Calculations on ordered Cs₀.₇₅Na₀.₂₅Pb (Cmcm) with r2SCAN yield a stiffness matrix element C44 of 5.9 GPa, a stiffness matrix element C55 of 6.1 GPa and a stiffness matrix element C66 of 5.1 GPa.

Calculations on silver gold sulfide (AgAuS₄) (P2/c) (at 600 K) with r2SCAN yield a lattice thermal conductivity κ_L of 1.0 W/m-K, an isotopically pure κ_ph of 1.0 W/m-K, a κ_ph with boundary scattering for 100 nm grains of 0.79 W/m-K, a lattice thermal diffusivity α_L of 0.52 mm²/s, a C_V of 1.93 MJ/(m³ K) and a specific-heat-weighted anharmonic phonon linewidth in percent of frequency of 7.0.

With r²SCAN+U, we obtain for MnGaRuO6 (P42nm) a magnitude of the Ga quadrupole coupling constant of 8.74 MHz, a frequency of the uppermost Ga NQR line of 4.38 MHz, an electric field gradient V_zz at Ru of 4.17 ×10²¹ V/m², an EFG asymmetry parameter η at the Ru site of 0.09, a magnitude of the Ru quadrupole coupling constant of 46.4 MHz and a frequency of the uppermost Ru NQR line of 13.9 MHz.

Calculations on kyanite-type Al₂GeO₅ (010) (P1̄) (top layer Al₂O₄, then AlGe₂O₄, from the bulk band edges) with HSE06 yield a valence band maximum below the vacuum level of 8.23 eV.

With PBEsol on HSE06 bands+SOC, we obtain for hole transport in CuPN₂ (I4̄2d) (remark: The mobility isn't shown to be converged with the carriers' mesh of wavevectors) a 300 K drift mobility of 13 cm²/(V s), a 300 K thermoelectric weighted mobility (μ_W) of 200 cm²/(V s), a carrier diffusion coefficient at 300 K of 0.34 cm²/s, a transport relaxation time τ at 300 K of 21 fs, a conductivity effective mass at 300 K of 2.8 mₑ and a m*_DOS (all valleys, 300 K) of 6.3 mₑ.

Calculations on CrSiSe₃ (R3̄) with r²SCAN+rVV10 and PBEsol+U yield a wavenumber of the most intense infrared band of 430 1/cm, a maximum IR mode intensity of 539 km/mol, a total infrared intensity of 830 km/mol and a maximum polar-mode LO frequency ω_LO of 442 1/cm.

With r²SCAN+rVV10, we obtain for bismuth mercury nitride (BiHgN) (P1̄) an average partial charge on bismuth by Bader partitioning of 0.14 e, an average partial charge on mercury by Bader partitioning of -0.11 e and an average partial charge on nitrogen by Bader partitioning of -0.03 e.

Calculations on Y₃Rh₅Ga₂ intermetallic (P4/mbm) with r2SCAN yield a worst-axis ρ_0λ of 25.4 ×10⁻¹⁶ Ω m².

Calculations on N on Sn's site in antifluorite Mg2Sn (Fm-3m) (in the growth that favours it most) with r²SCAN with HSE06 band edges yield an E_f(q = +1, E_F = E_VBM) of 2.81 eV, an E_f(q = 0, E_F = E_VBM) of 2.87 eV and an E_f(q = -1, E_F = E_VBM) of 3.19 eV.

With HSE06, we obtain for RhNiSi3Ge (Cm) (remark: doubtful: it includes the strain energy of another functional's geometry) an energy per atom referenced to the Pm atomic arrangement of 9.091 meV per atom.

Calculations on C14H12FeN2O6 (C2/c) with r²SCAN+rVV10 yield a number of 2p electrons per nitrogen atom in filled states of 3.2, a centre of gravity of the occupied N 2p states with respect to the top of the valence band of -6.06 eV, a number of 1s electrons per hydrogen atom in filled states of 0.6, a centre of gravity of the occupied H 1s states with respect to the top of the valence band of -7.75 eV, a number of 3d electrons per iron atom in filled states of 6.1 and a centre of gravity of the occupied Fe 3d states with respect to the top of the valence band of -3.20 eV.

With r²SCAN+U, we obtain for Ni₃Cr₂Ti(PO₄)₆ (R3) a worst-axis ρ_0λ of 401 ×10⁻¹⁶ Ω m² and a degree of transport spin polarisation of 100 %.

Calculations on SrBe2AsP (I4mm) with r²SCAN+SOC yield a spin-orbit split-off energy of 0.21 eV, a valence-band spin splitting of 0.00 meV and a conduction band spin-splitting energy of 0.00 meV.

With r2SCAN, we obtain for La₃AgAu intermetallic (Cmcm) a cell volume per atom of 29.7 Å³ per atom.

With r2SCAN, we obtain for VPt₃Zn₂ intermetallic (P4/mmm) a shortest Pt–Zn bond length of 2.65 Å and a shortest V–Pt bond length of 2.70 Å.

With r2SCAN, we obtain for the (10-10) surface of Zr6ON (R-3) (ending in Zr6ON over Zr6ON) a surface energy of 2.01 J/m2.

Calculations on Rh₃Pt₄ intermetallic (Immm) with r2SCAN yield a worst-axis ρ_0λ of 5.44 ×10⁻¹⁶ Ω m² and a degree of transport spin polarisation of -8 %.

With HSE06+SOC, we obtain for the interface of GaAs₀.₅₆₂₅Sb₀.₄₃₇₅ with GaP₀.₃₁₂₅Sb₀.₆₈₇₅, coherently strained to (001)-oriented InP a valence band offset of GaAs₀.₅₆₂₅Sb₀.₄₃₇₅ with respect to GaP₀.₃₁₂₅Sb₀.₆₈₇₅ of -0.105 eV and a calculated E_g(GaAs₀.₅₆₂₅Sb₀.₄₃₇₅) of 0.690 eV.

With r2SCAN, we obtain for Sc5Sn3 (I4/mcm) an average Bader volume per Sc atom of 14.3 Å³ and an average Bader volume per Sn atom of 38.3 Å³.

With r²SCAN+U, we obtain for copper chromium oxide (CuCr₃O₈) (C2/m) (at 300 K) a cubic-to-harmonic force ratio in percent at classical thermal displacements of 16, a percentage contribution of four-phonon processes to the scattering of heat-carrying phonons of 17 and a percentage contribution of tunneling to thermal conductivity of 11.

Calculations on NiPt₂Zn intermetallic (P4/mmm) with r2SCAN yield a net magnetization of 0.30 μB per atom.

Calculations on Pd4Cu3In (I4/mmm) with r2SCAN yield a calculated energy band gap of 0.00 eV.

Calculations on CsMgAgS2 (Cmme) with HSE06 yield an E_onset (α = 10 μm⁻¹) of 4.312 eV, a reflectance at 589 nm of 12.24 %, a n(589 nm) of 2.076, a 589 nm extinction coefficient of 0.000, a n(193 nm) of 2.049 and a 193 nm extinction coefficient of 1.519.

With r²SCAN+rVV10, we obtain for the (110) surface of Li2CdSnTe4 (Pmn21) a surface energy of 0.29 J/m2.